Computed values

When Cl8Fe2HgRb (C2/m, monoclinic) is calculated with r²SCAN+U+rVV10, the sizes of spin moments (with spin-orbit coupling, Hg) is 0.29 μB, the sizes of spin moments (with spin-orbit coupling, Fe) is 3.84 μB and the net spin moment (with spin-orbit coupling) is 9.00 μB per formula unit.